Calculated properties

r²SCAN gives La2CrN4 (Pnma, No. 62) a VB1–VB2 splitting of 0.02 eV.
r²SCAN gives LuY3O6 (C2, No. 5) a VB1–VB2 splitting of 0.00 eV.
r²SCAN gives Ba5Bi2O10 (Cc, No. 9) a VB1–VB2 splitting of 0.00 eV.
r²SCAN gives Ga2GeSe (I-42d, No. 122) a VB1–VB2 splitting of 0.00 eV.
r²SCAN predicts that Tb3Cu3Sb4 (I-43d) has a VB1–VB2 splitting of 0.00 eV.
r²SCAN gives K2Mg3H8 (C2/m, No. 12) a VB1–VB2 splitting of 0.22 eV.
r2SCAN+rVV10 gives C6H7NO3 (P21/m, No. 11) a VB1–VB2 splitting of 0.60 eV.
r2SCAN+rVV10 predicts that NaRaPS4 (P21/m, No. 11) has a VB1–VB2 splitting of 0.05 eV.
r²SCAN predicts that BaAl2O4 (Pnma, No. 62) has a VB1–VB2 splitting of 0.00 eV.
r2SCAN+rVV10 predicts that Ca3BiP (P21/m, No. 11) has a VB1–VB2 splitting of 0.01 eV.
r²SCAN predicts that Ag2TeO5 (Cc) has a VB1–VB2 splitting of 0.00 eV.
r²SCAN gives K2Pb2Ge2O7 (P-3, No. 147) a VB1–VB2 splitting of 0.39 eV.
r2SCAN+rVV10 predicts that Rb2ZnSe2 (Ibam, No. 72) has a VB1–VB2 splitting of 0.00 eV.
r²SCAN gives Bi12SnO20 (I23, No. 197) a VB1–VB2 splitting of 0.00 eV.
r2SCAN+rVV10 predicts that Rb2(HTe)(SeH) (Pm, No. 6) has a VB1–VB2 splitting of 0.00 eV.
r2SCAN+rVV10 predicts that Lu2Te3 (Fddd) has a VB1–VB2 splitting of 0.00 eV.